Computed values

1. BiIn2As [I-42d, tetragonal]: r²SCAN unit cell volume (16 atoms) 530.2 Å³, volume per atom 33.14 Å³
2. IrMo2O6 [P-3m1, trigonal]: r²SCAN (remark: not the ground state) unit cell volume (9 atoms) 89.40 Å³
3. niobium dioxide bromide [Pnma, orthorhombic]: r2SCAN+rVV10 unit cell volume (Z = 4) 276.8 Å³
4. PbGaCa [P6_3/mmc, hexagonal]: rMS-RPBEl cell volume V 328.4 Å³, number of atoms in the cell 12
5. La2TbAu2As4 [P4/nmm]: r²SCAN unit cell volume (18 atoms) 428.8 Å³
6. zinc-blende aluminum phosphide [F-43m, cubic]: r2SCAN+rVV10 cell volume (8 atoms) 163.7 Å³
7. carbonyl sulfide [R3m, rhombohedral]: r2SCAN+D3(BJ) unit cell volume (hexagonal axes, 9 atoms) 187.4 Å³, volume per atom 20.83 Å³
8. LaKSiSe4 [P2_1, monoclinic]: r²SCAN conventional cell volume (Z = 2) 417.3 Å³
9. AlCu2Ag [Pm, monoclinic]: GGA-PBEsol unit cell volume (8 atoms) 109.1 Å³
10. Al2ZnGeN4 [I-4, tetragonal]: r²SCAN volume of the conventional unit cell 173.4 Å³, number of formula units Z 2
11. α-magnesium pyrophosphate: r²SCAN cell volume V 478.7 Å³, number of atoms in the cell 44
12. Ag2GeS3 [Cc]: optB88-vdW unit cell volume (24 atoms) 553.4 Å³
13. KRbRuSe2Cl4 [I-4m2]: MACE-MPA-0 (machine-learned potential) (remark: doubtful: it relaxed to a cell whose proportions differ from the given one's by over 8%) unit cell volume 542.7 Å³, number of formula units Z 2
14. Al2NaS3I [Cm, monoclinic]: GGA-PBEsol cell volume V (Z = 2) 366.5 Å³, volume per atom 26.18 Å³
15. Hg5S4Se [I4/mmm, tetragonal]: GGA-PBEsol conventional cell volume (20 atoms) 419.0 Å³, volume per atom 20.95 Å³
16. AuCuY2Mg3 [Amm2, orthorhombic]: HSE12s conventional cell volume 329.0 Å³, number of formula units Z 2